First-principles data

formula; space group; case; theory; result
ZrPTe; P4/nmm, no. 129; -; r2SCAN+rVV10; "wavelength at the reflectance minimum 660 nm; reflectance at the dip minimum 34 %"
intermetallic AlHf2Ti; P4/mmm, no. 123; -; MACE-MPA-0 (machine-learned potential); "elastic stiffness coefficient c44 86.35 GPa; Poisson's ratio from the Hill-averaged bulk and shear moduli 0.325; longitudinal sound speed in the polycrystalline material 4.444 km/s; polycrystalline shear wave velocity 2.261 km/s; elastic Debye temperature θD 281.0 K"
Mg5(BO3)3F; Pnma, no. 62; Si_B center, Wyckoff position 8d at (0.07, 0.58, 0.04); HSE06; "ε(+/−) − Ev 5.29 eV; Ec − ε(+/−) 1.97 eV"
Ba8FeNb6O24 (barium iron niobium oxide); C2/m, no. 12; -; r2SCAN+U; splitting between the top valence band and the next same-spin band 1.29 eV
CaRhAsO6; P-31c, no. 163; -; r²SCAN; degree of transport spin polarisation -100 %
BaCuScS3 (barium copper scandium sulfide); Cmcm, no. 63; positive charge carriers (holes); HSE06 + SOC; "thermoelectric power (TEP) at 600 K with doping of 1e+18 per cubic centimetre 599 μV K⁻¹; thermoelectric power (TEP) at 600 K with doping of 1e+19 per cubic centimetre 403 μV K⁻¹; thermoelectric power (TEP) at 600 K with doping of 1e+20 per cubic centimetre 225 μV K⁻¹; thermoelectric power (TEP) at 600 K with doping of 1e+21 per cubic centimetre 93 μV K⁻¹"
PaI4; C2/c; -; r2SCAN+rVV10; formation energy from the elements -1.1 eV per atom
CaHgO2; R-3m; electrons; HSE06 + SOC; "thermoelectric power (TEP) at 600 K with doping of 1e+18 per cubic centimetre -686 μV K⁻¹; thermoelectric power (TEP) at 600 K with doping of 1e+19 per cubic centimetre -488 μV K⁻¹; thermoelectric power (TEP) at 600 K with doping of 1e+20 per cubic centimetre -292 μV K⁻¹; thermoelectric power (TEP) at 600 K with doping of 1e+21 per cubic centimetre -117 μV K⁻¹"
intermetallic Sc3Co2Ag; P4/mmm, no. 123; -; r²SCAN; total magnetic moment per atom 0.0 μB/atom
SrTiO3 (strontium titanium oxide); P21/m, no. 11; 600 K; r²SCAN; "frequency at 50% cumulative lattice thermal conductivity 62 cm^-1; frequency at 90% cumulative lattice thermal conductivity 506 cm^-1"
MgHfPd2Sb2 (magnesium hafnium palladium antimonide); I-42d, no. 122; -; r²SCAN; "stiffness coefficient c11 158 GPa; stiffness coefficient c12 87.3 GPa; stiffness coefficient c13 84.4 GPa; stiffness coefficient c33 157 GPa; stiffness coefficient c44 59.3 GPa; stiffness coefficient c66 55.0 GPa"
intermetallic V2RuGa; F-43m, no. 216; -; r²SCAN; "N_3d(EF) of V in states/(eV·V atom) 0.49; N_4d(EF) of Ru in states/(eV·Ru atom) 0.24; N_4s(EF) of Ga in states/(eV·Ga atom) 0.020; N_4p(EF) of Ga in states/(eV·Ga atom) 0.051"
intermetallic BaGaBi; P3m1, no. 156; -; r2SCAN+rVV10; "shear modulus of elasticity 20.3 GPa; modulus of elasticity in tension 51.3 GPa; Poisson ratio (ν) 0.27; volumetric mass density 6.91 g/cm3; bulk modulus B 36.5 GPa; elastic anisotropy (universal index) 2.2"
Yb2C3; I-43d; -; r²SCAN; "wavelength at the reflectance minimum 740 nm; reflectance at the dip minimum 48 %"
ZrCuAs2 (zirconium copper arsenide); I4/mmm, no. 139; -; r²SCAN; "imaginary part of the interband dielectric function at 0.5 eV 49; imaginary part of the interband dielectric function at 0.75 eV 56; imaginary part of the interband dielectric function at 1 eV 41; imaginary part of the interband dielectric function at 1.25 eV 31; imaginary part of the interband dielectric function at 1.5 eV 22; imaginary part of the interband dielectric function at 2 eV 21"
V2MoMnB4 (vanadium molybdenum manganese boride); Pmm2, no. 25; -; r²SCAN; total magnetic moment per atom 0.0 μB/atom
Li7NpO6; R3; -; r2SCAN+U; magnetic polarization J 0.17 T
Y8RhCu2; C2/m; -; r²SCAN; "magnetic polarization J 0.027 T; spin polarization P at the Fermi energy 7 %"
P-43m Cu3NbSe4(100) on P42/nmc HfO2(001); -; -; r2SCAN+rVV10 with HSE06 band edges; "valence band offset Ev(Cu3NbSe4) − Ev(HfO2) 4.22 eV; conduction band offset Ec(Cu3NbSe4) − Ec(HfO2) 0.0641 eV"
intermetallic HfTiCu; Cmmm, no. 65; -; HSE06; DOS within ~0.2 eV of EF 0.324 states/eV per atom
Cu2Ga2TeSe3; C2; -; HSE06 + SOC; "undoped thermopower at 900 K with ∇T along the direction of best electrical conduction -456 μV K⁻¹; intrinsic Seebeck coefficient along the second most conductive axis at 900 K -465 μV K⁻¹; intrinsic thermopower along the third most conductive direction at 900 K -466 μV K⁻¹"
intermetallic NbPtGa; F-43m, no. 216; -; vdW-DF3-opt1; "G_Hill 67.73 GPa; aggregate Young's modulus Y (VRH) 180.4 GPa; elastic stiffness coefficient c11 240.2 GPa; elastic stiffness coefficient c12 147.6 GPa; elastic stiffness coefficient c44 87.41 GPa"
SrCaO2; P4/mmm; (110) surface, 17.4 Å film; r²SCAN; surface formation energy 0.6 J/m^2
intermetallic Fe2Co3Al; P-3m1, no. 164; -; r²SCAN; "shear modulus of elasticity 123 GPa; modulus of elasticity in tension 308 GPa"